According to PBEsol with the coupling to phonons, HgNb4 in I4/mmm has a linear specific heat coefficient of 27.98 mJ/(mol K²).
At the PBEsol with the coupling to phonons level, AsI2Sn2 in P-3m1 shows a linear specific heat coefficient of 10.99 mJ/(mol K²).
According to PBEsol with the coupling to phonons, CaPPt in P63/mmc has a linear specific heat coefficient of 5.70 mJ/(mol K²).
According to PBEsol with the coupling to phonons, Be2GeLi4Si in P-6m2 has a linear specific heat coefficient of 2.25 mJ/(mol K²).
At the PBEsol with the coupling to phonons level, InIrLi2 in F-43m shows a linear specific heat coefficient of 3.61 mJ/(mol K²).
According to PBEsol with the coupling to phonons, Ag3Al2La in P6/mmm has a linear specific heat coefficient of 12.20 mJ/(mol K²).
According to PBEsol with the coupling to phonons, Bi2Nb5 in I4/mmm has a linear specific heat coefficient of 21.56 mJ/(mol K²).
At the PBEsol with the coupling to phonons level, AlBaSi in P-6m2 shows a linear specific heat coefficient of 6.48 mJ/(mol K²).
At the PBEsol with the coupling to phonons level, CaNiAsH2 in P-6m2 shows a linear specific heat coefficient of 4.02 mJ/(mol K²).
At the PBEsol with the coupling to phonons level, H2PTi2 in P-3m1 shows a linear specific heat coefficient of 6.67 mJ/(mol K²).
At the PBEsol with the coupling to phonons level, AgB4Li2Mo in P-6m2 shows a linear specific heat coefficient of 6.67 mJ/(mol K²).
According to PBEsol with the coupling to phonons, HfNb4Ta in P2/m has a linear specific heat coefficient of 40.44 mJ/(mol K²).
At the PBEsol with the coupling to phonons level, Heusler AlRu2Ti in Fm-3m shows a linear specific heat coefficient of 13.03 mJ/(mol K²).
At the PBEsol with the coupling to phonons level, Zr2NbH2 in I4/mmm shows a linear specific heat coefficient of 16.54 mJ/(mol K²).
According to PBEsol with the coupling to phonons, HfTc2Al in Fm-3m has a linear specific heat coefficient of 18.16 mJ/(mol K²).
According to PBEsol with the coupling to phonons, AcMg2 in P63/mmc has a linear specific heat coefficient of 16.86 mJ/(mol K²).
At the PBEsol with the coupling to phonons level, AuBa3 in P-3m1 shows a linear specific heat coefficient of 18.54 mJ/(mol K²).
According to PBEsol with the coupling to phonons, Rh4Si6Th in P-6m2 has a linear specific heat coefficient of 13.18 mJ/(mol K²).
At the PBEsol with the coupling to phonons level, AcAu in Cmcm shows a linear specific heat coefficient of 3.75 mJ/(mol K²).
According to PBEsol with the coupling to phonons, Be3Nb2 in Fdd2 has a linear specific heat coefficient of 10.13 mJ/(mol K²).
At the PBEsol with the coupling to phonons level, CuHLaSn in P-3m1 shows a linear specific heat coefficient of 4.48 mJ/(mol K²).
According to PBEsol with the coupling to phonons, Be4Cu3Pt in Im-3m has a linear specific heat coefficient of 8.86 mJ/(mol K²).
According to PBEsol with the coupling to phonons, GeLa3 in Pm-3m has a linear specific heat coefficient of 33.25 mJ/(mol K²).
According to PBEsol with the coupling to phonons, BBeGa2Th in I4mm has a linear specific heat coefficient of 5.98 mJ/(mol K²).
According to PBEsol with the coupling to phonons, LiScSi in P4/nmm has a linear specific heat coefficient of 3.56 mJ/(mol K²).